r²SCAN+D4 gives monoclinic platinic bromide (PtBr<sub>4</sub>) in P2/c a formation energy of -0.32 eV per atom. Experiment gives PtBr4 (Pbca) a formation enthalpy of -156.5 kJ/mol (298 K).
GGA-PBEsol gives Rb in Im-3m (-1.6% biaxial strain in the (001) plane) (remark: doubtful: the k-mesh, or the interpolation on it, may be too coarse) a phonon resistivity ρ<sub>ph</sub> perpendicular to c at T = 300 K of 15.00 uOhm cm, a c-axis electron-phonon resistivity at 300 K of 13.88 uOhm cm, an electron-phonon coupling strength λ of 0.174 and an electronic mean free path ℓ at 300 K of 18.00 nm. Experiment gives unstrained Rb (bcc, Im-3m) a resistivity of 12.5 μΩ cm (293 K).